Computed values

Q: What does r2SCAN give for InGa₄Al (C2/m, monoclinic) (remark: elastically unstable)?
A: The C11 is 95.0 GPa, the C12 is 42.9 GPa, the C13 is 27.5 GPa, the C22 is 81.0 GPa, the C23 is 48.2 GPa and the C33 is 56.0 GPa.

Q: What does r2SCAN give for BaBiGaO4 (P21/m)?
A: The C44 is 12.8 GPa, the C55 is 18.0 GPa, the C66 is 20.5 GPa, the C15 is -2.4 GPa, the C25 is 1.3 GPa and the C35 is 4.3 GPa.

Task: estimate the r2SCAN+rVV10 result for Ba₁₂Pt₅Ag (C2/m, monoclinic).
Answer: C44 3.6 GPa, C55 3.8 GPa, C66 10.3 GPa, C15 1.8 GPa, C25 -1.8 GPa and C35 0.0 GPa

Q: What does r2SCAN give for Y₂O₂(O₂) (C2/m, monoclinic)?
A: The C46 is 12.3 GPa.

Task: estimate the r2SCAN result for MgRh₆Cu (C2/m, monoclinic).
Answer: C46 -1.5 GPa

Q: What does r2SCAN give for CaCu₂Ge₂ (I4/mmm, tetragonal)?
A: The C11 is 166 GPa, the C12 is 26.1 GPa, the C13 is 63.2 GPa, the C33 is 159 GPa, the C44 is 44.9 GPa and the C66 is 32.6 GPa.

Task: estimate the r2SCAN result for ZrTaNb₄ (C2/m, monoclinic).
Answer: C44 15.5 GPa, C55 28.4 GPa, C66 14.2 GPa, C15 15.3 GPa, C25 7.4 GPa and C35 -15.1 GPa

Q: What does r2SCAN give for Pd8Cu3 (C2/m)?
A: The C44 is 80.5 GPa, the C55 is 45.6 GPa, the C66 is 80.3 GPa, the C15 is -23.0 GPa, the C25 is -1.9 GPa and the C35 is 26.4 GPa.